Simulation summary

With PET-OMat-S (machine-learned potential), we obtain for Rb3LiAg2Bi2 (space group #6) a unit cell volume (8 atoms) of 304.1 Å³ and a volume per atom of 38.01 Å³.
Calculations on half-Heusler LiCaP (space group F-43m) with r2SCAN yield a unit cell volume (12 atoms) of 273.4 Å³ and a volume per atom of 22.78 Å³.
Calculations on ScTaC2 (space group P63/mmc) with PBEsol yield a unit cell volume (8 atoms) of 91.38 Å³.
Calculations on PdPt7S8 (space group #81) with HSE06 yield a unit cell volume of 273.6 Å³ and a number of atoms in the cell of 16.
With r2SCAN, we obtain for LuSc5Hf2N8 (space group #71) a unit cell volume (Z = 2) of 373.3 Å³ and a volume per atom of 11.67 Å³.
Calculations on BaSiS3 (space group C2/m) with r2SCAN yield a unit cell volume (20 atoms) of 508.8 Å³ and a volume per atom of 25.44 Å³.
With r2SCAN, we obtain for Na2PdC2 (space group #164) a unit cell volume (5 atoms) of 89.55 Å³.
Calculations on KAg3Se2 (space group C2/m) with SevenNet-0 (machine-learned potential) yield a unit cell volume of 601.9 Å³ and a number of atoms in the cell of 24.